formula	space group	functional	result
Mo$_3$TlFr$_2$F$_{12}$	R$\bar{3}$m	r2SCAN+U	field gradient Vzz (Fr) -9.03 ×10²¹ V/m²; field gradient's asymmetry (Fr) 0.07; field gradient Vzz (Tl) 8.29 ×10²¹ V/m²; field gradient's asymmetry (Tl) 0.01; field gradient Vzz (Mo) -11.0 ×10²¹ V/m²; field gradient's asymmetry (Mo) 0.21
Pd$_6$TeSe	Amm2	r2SCAN	field gradient Vzz (Te) 6.33 ×10²¹ V/m²; field gradient's asymmetry (Te) 0.31; field gradient Vzz (Se) -7.73 ×10²¹ V/m²; field gradient's asymmetry (Se) 0.35